DFT results

According to rev-vdW-DF2, Nb3TeI6Br [P3m1] has a calculated band gap of a free layer of 0.61 eV.